Calculated properties

- KI2 in C2/m, no. 12: PET-OMat-S (machine-learned potential) unit-cell volume 612.5 Å³, number of atoms in the cell 12
- TiCoNi2Si2 in P21/m: PET-OMat-S (machine-learned potential) unit-cell volume (Z = 2) 144.4 Å³
- Ag2Nb4O11 in Cmm2, no. 35: r2SCAN unit-cell volume (Z = 2) 447.8 Å³
- Ba3La2Ge2Se4 in P63/mmc: r²SCAN+rVV10 unit-cell volume (Z = 2) 680.0 Å³
- CaMgRh in Imma, no. 74: r2SCAN unit-cell volume (12 atoms) 248.4 Å³
- Sc3InYN5 in Imm2: r2SCAN unit-cell volume 246.1 Å³, number of formula units Z 2, volume per atom 12.30 Å³
- geikielite (MgTiO3) in R-3, no. 148: rigid-ion Morse (force field) unit-cell volume (hexagonal axes) 317.1 Å³, number of atoms in the cell 30
- Na2TlNbO4 in I-42m, no. 121: r2SCAN unit-cell volume (Z = 2) 263.1 Å³, volume per atom 16.44 Å³